First-principles data

crystal  space group  theory  net spin moment [μB per atom]
orthorhombic ZnNiO2  Pmmm  MN15  0.00
monoclinic La2Ir2Si  C2/c  r2SCAN  0.00